{"formula": "NaInW2O8 (sodium indium tungstate)", "sg": "P2/c", "xc": "DFT-r2SCAN", "hole–LO-phonon Fröhlich coupling αh": 5.28, "polaron binding energy Ep (holes) [meV]": 370, "effective LO phonon energy ħω_LO [meV]": 66}